Simulation summary

Q: What does r2SCAN+rVV10 give for a (110)-oriented HgZn$_{3}$Se$_{4}$ surface [Pmn2$_{1}$, #31] (terminated by HgSe over ZnSe, from the bulk band edges)?
A: The surface ionization energy is 5.73 eV.

Task: estimate the r2SCAN+rVV10 result for the HfN(100)/RbCaF$_{3}$(100) interface (remark: this method failed a lab check: work of separation).
Answer: work of separation per unit area 1.41 J/m2

Q: What does r2SCAN + spin-orbit coupling give for electrons in the conduction band of Y$_{4}$C$_{7}$ [P2$_{1}$/c, #14] (remark: The undoped crystal's own electrons and holes change the coefficient by 10 μV/K or more up to 10¹⁹ per cm³ at 300 K, up to 10¹⁹ at 600 K and up to 10²⁰ at 900 K, and the second set's often at heavier doping and lower temperature too. Those values hang on the gap, and on giving electrons and holes the same relaxation time. r2SCAN usually makes a gap too narrow. HSE06 gives these bands a gap of 0.33 eV)?
A: The maximum S²σ/τ at 600 K for abs(S) ≥ 100 μV/K is 11 ×10¹⁰ W/(m K² s) and the maximum S²σ/τ at 900 K for abs(S) ≥ 100 μV/K is 22 ×10¹⁰ W/(m K² s).

Q: What does r2SCAN+U+rVV10 give for LiMnI$_{4}$ [P2/m, #10]?
A: The electronic density of states N(E$_{F}$) with SO coupling is 0.60 per eV per atom.

Q: What does r2SCAN give for BaNi$_{4}$In$_{6}$ [I$\bar{4}$2m, #121]?
A: The imaginary part of the dielectric constant due to interband transitions at 3 eV is 16 and the imaginary part of the dielectric constant due to interband transitions at 5 eV is 6.3.

Task: estimate the r2SCAN result for Y5Au2Bi [I4/mcm].
Answer: electronic density of states N(E$_{F}$) with SO coupling 0.85 per eV per atom

Task: estimate the PBEsol result for Sc$_{2}$CoGeSi [C2/m, #12].
Answer: volumetric mass density 5.18 g/cm3, E$_{compound}$ − E$_{competing}$ phases 1 meV/atom and DOS(E$_{F}$) 0.62 per eV per atom

Q: What does BEEF-vdW give for CuAgSn [P4/nmm, #129]?
A: The cell volume per atom is 21.2 A^3/atom.

Q: What does HSE06 give for a (310)-oriented AgNbO(SeO$_{3}$)$_{2}$ surface [Cmcm, #63] (terminated by OSe (out of O$_{2}$Se) over 2 O, half a layer of Ag, Se, 2 O, O (out of O$_{2}$Se) and Nb$_{2}$O$_{2}$, from the bulk band edges)?
A: The surface ionization energy is 6.25 eV.

Task: estimate the r2SCAN result for the 119Sn Mössbauer spectrum of Sr2TiSnO6 [Fm-3m].
Answer: Sn IS vs. CaSnO$_{3}$ or SnO$_{2}$ -0.01 mm/s and tin quadrupole splitting Δ 0.00 mm/s

Task: estimate the r2SCAN result for Sc$_{3}$HfZn$_{8}$ [P3m1, #156].
Answer: mean net atomic charge of Sc from Bader analysis 1.43 e, mean net atomic charge of Hf from Bader analysis 1.01 e and mean net atomic charge of Zn from Bader analysis -0.66 e

Task: estimate the r2SCAN result for K$_{2}$SnF$_{6}$ [P4$_{2}$/mnm, #136].
Answer: hole effective mass in the ab plane 20 m_0

Q: What does r2SCAN give for the 119Sn Mössbauer spectrum of Ca8PdSn2 [C2/m]?
A: The Sn IS vs. CaSnO$_{3}$ or SnO$_{2}$ is 1.83 mm/s, the tin quadrupole splitting Δ is -0.49 mm/s, the electric field gradient V$_{zz}$ at Sn is 5.21 ×10²¹ V/m² and the EFG asymmetry parameter η at the Sn site is 0.89.

Q: What does r2SCAN with HSE06 band edges give for Hf$_{\mathrm{i}}$ in HfZrO$_{4}$ [P2$_{1}$, #4] (remark: further charges may be stable)?
A: The number of unpaired electrons (q = +4) is 0.00, the number of unpaired electrons (q = +3) is 1, the number of unpaired electrons (q = +2) is 0.00, the number of unpaired electrons (q = +1) is 1 and the number of unpaired electrons (q = 0) is 0.00.

Task: estimate the r2SCAN result for cubic Rb2SiF6 [Fm-3m].
Answer: lowest optical-branch frequency at the BZ center (negative for an imaginary mode) 84.70 1/cm, direction-averaged lattice contribution to the thermal conductivity at 300 K 1.462 W/(m·K) and mean κ$_{lat}$ of the monoisotopic crystal at T = 300 K 1.466 W/(m·K)

Task: estimate the r2SCAN result for PdCu$_{5}$ [C2/m, #12].
Answer: electric field gradient V$_{zz}$ at Pd -1.33 ×10²¹ V/m², EFG asymmetry parameter η at the Pd site 0.15, absolute value of eQV_zz/h at the palladium nucleus 21.2 MHz and Pd NQR frequency ν$_{NQR}$ (highest line) 6.33 MHz